Calculated properties

crystal; space group; functional; magnetic moment [μB per formula unit]
AlGaMgO₄; #91; r²SCAN; 0.00